DFT results

1. MnFeCo2 (Fm-3m), double counting: fixed, bands: r2scan, kelvin: 600, wavelength: 5000: r2SCAN+DMFT at 600 K with a fixed double counting paramagnet's gap in DMFT's optics 0.0 eV, reflectance at 5000 nm by DMFT 85 %, absorption coefficient at 5000 nm by DMFT 30.1 per μm, weight of the conductivity under 0.5 eV by DMFT, as a share of the bands' 46 %, solar absorptance of a flat surface by DMFT 29.7 %, daylight transmittance of a metal's 10 nm film by DMFT 18 %
2. NaInCl3 (R3, no. 146): AMSET without the carriers' screening of phonons (r2SCAN's bands fitted to HSE06's, with spin-orbit coupling) mobility of electrons at 900 K by AMSET 0.0 cm²/(V s), peak power factor with electrons at 900 K by AMSET 0.5 μW/(cm K²), Seebeck coefficient with 10¹⁹ electrons per cm³ at 900 K by AMSET -535 μV/K, peak figure of merit with electrons at 900 K for an assumed lattice 0.05, mobility of electrons at 900 K by AMSET along the second-best axis 0.0 cm²/(V s), rate at which polar phonons scatter electrons in the pure crystal at 900 K 2919.9 per ps
3. Hf5Fe4Ga (P4/mmm): PBEsol formation energy -0.4 eV per atom
4. Pd2GeO6 (C2/m, no. 12), 600 K: r2SCAN+rVV10 lattice thermal conductivity 30 W/(m K), isotopically pure lattice thermal conductivity 31 W/(m K), lattice thermal conductivity in 100 nm grains 19 W/(m K), lattice thermal diffusivity 8.9 mm²/s, isochoric heat capacity 3.36 MJ/(m³ K), heat capacity weighted anharmonic linewidth percent of frequency 1.4